First-principles data

Cu3 In1 (Pmmn, No. 59) / r²SCAN+rVV10 / current spin polarization (I_maj − I_min)/(I_maj + I_min) 0.00 % / rms Fermi velocity 10.56 10⁵ m/s / smallest unscreened plasma frequency for any polarisation direction 7.71 eV / ρλ product 8.1 10⁻¹⁶ Ω m² / resistivity–mean free path product along the most favorable axis 7.5 10⁻¹⁶ Ω m² / ρλ along the worst axis 8.8 10⁻¹⁶ Ω m²
Sb1 Te3 Y4 (Pm-3m, No. 221) / r²SCAN / current spin polarization (I_maj − I_min)/(I_maj + I_min) 0.00 % / smallest unscreened plasma frequency for any polarisation direction 4.93 eV / ωp (maximum over directions) 4.93 eV / ρλ product 15.5 10⁻¹⁶ Ω m² / resistivity–mean free path product along the most favorable axis 15.5 10⁻¹⁶ Ω m² / ρλ along the worst axis 15.5 10⁻¹⁶ Ω m²
C1 Hf5 N4 (I4/m, No. 87) / r²SCAN / current spin polarization (I_maj − I_min)/(I_maj + I_min) 0.00 % / smallest unscreened plasma frequency for any polarisation direction 7.12 eV / ωp (maximum over directions) 7.96 eV / ρλ product 8.9 10⁻¹⁶ Ω m² / resistivity–mean free path product along the most favorable axis 8.0 10⁻¹⁶ Ω m² / ρλ along the worst axis 9.3 10⁻¹⁶ Ω m²
Bi3 K1 O9 Rb2 (P4/mmm, No. 123) / r²SCAN / current spin polarization (I_maj − I_min)/(I_maj + I_min) 0.00 % / smallest unscreened plasma frequency for any polarisation direction 2.45 eV / ωp (maximum over directions) 2.48 eV / ρλ product 33.9 10⁻¹⁶ Ω m² / resistivity–mean free path product along the most favorable axis 33.3 10⁻¹⁶ Ω m² / ρλ along the worst axis 35.2 10⁻¹⁶ Ω m²
K2 Sb3 Te6 (C2/m, No. 12) / r²SCAN+rVV10 / current spin polarization (I_maj − I_min)/(I_maj + I_min) 0.00 % / rms Fermi velocity 3.66 10⁵ m/s / smallest unscreened plasma frequency for any polarisation direction 0.54 eV / ρλ product 48.0 10⁻¹⁶ Ω m² / resistivity–mean free path product along the most favorable axis 32.4 10⁻¹⁶ Ω m² / ρλ along the worst axis 729.0 10⁻¹⁶ Ω m²
F6 Nb3 O6 Si1 (Im-3m, No. 229) / r²SCAN / current spin polarization (I_maj − I_min)/(I_maj + I_min) 0.00 % / smallest unscreened plasma frequency for any polarisation direction 2.69 eV / ωp (maximum over directions) 2.69 eV / ρλ product 27.6 10⁻¹⁶ Ω m² / resistivity–mean free path product along the most favorable axis 27.6 10⁻¹⁶ Ω m² / ρλ along the worst axis 27.6 10⁻¹⁶ Ω m²
Au1 Mg1 Sb1 (F-43m, No. 216) / r²SCAN / current spin polarization (I_maj − I_min)/(I_maj + I_min) 0.00 % / smallest unscreened plasma frequency for any polarisation direction 2.58 eV / ωp (maximum over directions) 2.58 eV / ρλ product 51.8 10⁻¹⁶ Ω m² / resistivity–mean free path product along the most favorable axis 51.8 10⁻¹⁶ Ω m² / ρλ along the worst axis 51.8 10⁻¹⁶ Ω m²